Simulation summary

Calculations on a selenium-on-bismuth substitution (Se_Bi) (4-fold site) in Bi₃IrO₇ in Cmcm (1 of 12 replaced) with HSE06 hybrid DFT (remark: doubtful: the cell's symmetry or starting geometry may have kept it from a lower structure) yield a D(E) averaged from about 0.4 eV below to about 0.4 eV above EF of 0.260 states/eV per atom.

Calculations on a neutral C vacancy (site 4 of 7) in Sn2Si6C7Ge in Cm (32-atom cell) with r2SCAN+SOC yield a D(E) averaged from about 0.4 eV below to about 0.4 eV above EF of 0.116 states/eV per atom.

With r2SCAN+SOC, we obtain for Ge₂La₂Mg in P4/mbm a D(E) averaged from about 0.4 eV below to about 0.4 eV above EF of 0.323 states/eV per atom.

With rev-vdW-DF2, we obtain for Pt₂S₁₀Ti₂V in P3̄m1 a D(E) averaged from about 0.4 eV below to about 0.4 eV above EF of 0.344 states/eV per atom, a spin polarization around the Fermi energy of 33.04 % and a largest single-site spin moment (m_max) of 1.090 Bohr magnetons.